Simulation summary

Within GGA-PBEsol, cubic Pt7Cu [Fm-3m, cubic] is found to have a unit cell volume of 466.0 Å³ and a number of atoms in the cell of 32.